Computed values

According to vdW-DF3-opt2, cotunnite-type CaH2 has a unit-cell volume of 138.2 Å³ and a number of formula units Z of 4.
At the r²SCAN level, Ta3VN4 (P-6m2) shows a unit-cell volume (8 atoms) of 82.16 Å³ and a volume per atom of 10.27 Å³.